Computed values

According to DFT (LDA), CuAg in Pmmn has a DOS within ~0.2 eV of EF of 0.314 states/eV per atom, a mean Fermi velocity ⟨vF⟩ of 10.21 10⁵ m/s, a Hill-averaged shear modulus GH of 36.51 GPa, a Hill Young's modulus EH of 101.5 GPa, a VRH Poisson's ratio of 0.390 and a polycrystalline longitudinal sound velocity of 4.420 km/s.

At the DFT-r2SCAN level, Ti3TaTl2C2 in P3m1 (1.5 GPa) shows a DOS within ~0.2 eV of EF of 0.359 states/eV per atom.

At the DFT-HSE06 level, Hf2CSb in R-3m (with the lattice vectors of Ti2CSb) shows a DOS within ~0.2 eV of EF of 0.403 states/eV per atom and a mean Fermi velocity ⟨vF⟩ of 6.420 10⁵ m/s.

At the r²SCAN+SOC level, PtPd6Ag in Fm-3m shows a DOS within ~0.2 eV of EF of 1.353 states/eV per atom.

At the WC level, AuNiSn in P-62m (-0.8% biaxial strain parallel to (11-20)) shows a DOS within ~0.2 eV of EF of 0.558 states/eV per atom.

According to v2-sregTM, YPd5Sb in P4/mmm has a DOS within ~0.2 eV of EF of 0.235 states/eV per atom.

At the MS2 level, Bi2O2Te in I4/mmm (+1% uniaxial strain along [110], other dimensions held) shows a DOS within ~0.2 eV of EF of 0.058 states/eV per atom.

According to HISS, the Nb4W5(100) surface in I4/mmm (9.6-Å-thick slab) (remark: doubtful) has a DOS within ~0.2 eV of EF of 0.683 states/eV per atom.

At the r²SCAN-L level, Sc5SeS4 in Immm (uniaxial [100] strain of -0.5%) shows a DOS within ~0.2 eV of EF of 0.584 states/eV per atom.

According to r²SCAN+rVV10, W2IrNiCu2Al2 in P-4m2 (with the lattice vectors of Ti2IrNiCu2Al2) has a DOS within ~0.2 eV of EF of 0.758 states/eV per atom.

According to DFT-r2SCAN, Ir3Co4 in Immm (6 GPa) has a DOS within ~0.2 eV of EF of 1.200 states/eV per atom, a spin polarization P close to the Fermi level of -29.49 % and a highest spin magnetic moment among all atomic sites of 1.990 μB.

According to DFT-r2SCAN, the Ba2Mg3Pt2(110) surface in C2/m (12.0-Å-thick slab) has a DOS within ~0.2 eV of EF of 0.466 states/eV per atom.

According to DFT-HSE06, the Hf4Ru5Sn(101) surface in P4/mmm (9.5-Å-thick slab) has a DOS within ~0.2 eV of EF of 0.257 states/eV per atom.

According to OFR2, MgLaNi2P2 in P-3m1 has a DOS within ~0.2 eV of EF of 0.495 states/eV per atom.

At the DFT-r2SCAN level, Cd2WNbN4 in P-6m2 (5 GPa) shows a DOS within ~0.2 eV of EF of 0.350 states/eV per atom.

At the WC level, ScPt2Zn3 in P6/mmm shows a DOS within ~0.2 eV of EF of 0.556 states/eV per atom.